Simulation summary

Calculations on MgMo2N3 in P63/mmc with PBEsol yield a cell volume (Z = 2) of 116.4 Å³ and a volume per atom of 9.700 Å³.
With PET-OMat-S (machine-learned potential), we obtain for Ta4VW in Pmmm a unit cell volume (12 atoms) of 205.5 Å³.
With PBEsol, we obtain for HfCoNiSi2 in I-4m2 a unit-cell volume of 130.9 Å³ and a number of formula units Z of 2.
With PBEsol, we obtain for YAlTa2O8 in I-4 a volume of the conventional unit cell of 256.4 Å³ and a number of atoms in the cell of 24.
With r2SCAN, we obtain for ZrTiO4 in Cm a volume of the conventional unit cell of 321.8 Å³, a number of atoms in the cell of 24 and a volume per atom of 13.41 Å³.
With r2SCAN, we obtain for AgSn in P63/mmc a cell volume V (4 atoms) of 92.68 Å³.
Calculations on Fe2Pt2PdNi in Cm with SevenNet-l3i5 (machine-learned potential) yield a volume of the unit cell of 164.6 Å³ and a number of atoms in the cell of 12.
With r2SCAN+rVV10, we obtain for orthorhombic LiCuVO4 a conventional cell volume (Z = 4) of 279.4 Å³.
Calculations on Ga4Al2AsSb5 in P3m1 with vdW-DF-cx yield a unit-cell volume of 343.7 Å³ and a number of formula units Z of 1.
With r2SCAN, we obtain for CeZr3C2N2 in R-3m a volume of the conventional unit cell (hexagonal axes) of 323.5 Å³, a number of formula units Z of 3 and a volume per atom of 13.48 Å³.
With r2SCAN+rVV10, we obtain for C24H28N2O4 in C2/c a cell volume V of 2069 Å³ and a number of atoms in the cell of 232.
Calculations on VNbO4 in P-421m with PET-OMat-S (machine-learned potential) yield a unit-cell volume of 139.5 Å³ and a number of formula units Z of 2.
With PBEsol, we obtain for TiGeO4 in I-4 a unit cell volume of 252.6 Å³ and a number of formula units Z of 2.
Calculations on Zn2STe in P-4m2 with Stillinger-Weber (force field) yield a cell volume of 96.92 Å³ and a number of atoms in the cell of 4.
Calculations on CaCu6Ga4 in P-6m2 with r2SCAN yield a cell volume V of 163.9 Å³ and a number of atoms in the cell of 11.
Calculations on YNiGeSi in Cmcm with r2SCAN yield a cell volume of 268.3 Å³ and a number of atoms in the cell of 16.
Calculations on PdTe5 in P2/m with PET-OMAD-S (machine-learned potential) yield a unit-cell volume of 164.9 Å³ and a number of formula units Z of 1.
With MS2, we obtain for rock-salt AgBr in Fm-3m a cell volume V (Z = 4) of 191.4 Å³ and a volume per atom of 23.93 Å³.
With PET-MAD-S 1.6 (machine-learned potential), we obtain for LiNbF6 in C2/m a volume of the conventional unit cell (16 atoms) of 223.9 Å³ and a volume per atom of 13.99 Å³.
Calculations on Co5Ru3 in P-6m2 with PBE yield a cell volume V (Z = 1) of 97.83 Å³.
With PET-MAD-S 1.6 (machine-learned potential), we obtain for Pt2NiCuAl5 in P3m1 a unit cell volume (9 atoms) of 147.4 Å³ and a volume per atom of 16.38 Å³.
Calculations on AgNiAl in I4mm with PBE yield a cell volume of 85.10 Å³, a number of formula units Z of 2 and a volume per atom of 14.18 Å³.
With r2SCAN, we obtain for CaMg2F6 in P-31m a unit cell volume (Z = 1) of 112.1 Å³.
Calculations on Ge2ZrNbO6 in P4/mmm with LDA yield a unit cell volume (10 atoms) of 128.8 Å³.
With HSE06, we obtain for Pb2MgSnTe4 in P2/m a cell volume of 254.8 Å³ and a number of formula units Z of 1.
Calculations on FePt3O8 in P63mc with r2SCAN yield a volume of the unit cell of 280.8 Å³ and a number of atoms in the cell of 24.
With HSE06, we obtain for TiPd2In in P4/mmm a volume of the conventional unit cell (4 atoms) of 66.69 Å³.
With PET-OMAD-S+D3(BJ) (machine-learned potential), we obtain for 3C-GaP a volume of the unit cell of 156.4 Å³ and a number of atoms in the cell of 8.
Calculations on SeO2 in Pmc21 with HSE06+D3 yield a cell volume of 178.1 Å³ and a number of atoms in the cell of 12.
Calculations on SbNO in Cc with PBEsol yield a unit cell volume (Z = 4) of 241.1 Å³.
With PBEsol, we obtain for CaP4 in P21/c a unit-cell volume (Z = 2) of 225.9 Å³ and a volume per atom of 22.59 Å³.
With r2SCAN, we obtain for PbCaZr2O6 in I-42m a cell volume V (Z = 2) of 272.9 Å³ and a volume per atom of 13.65 Å³.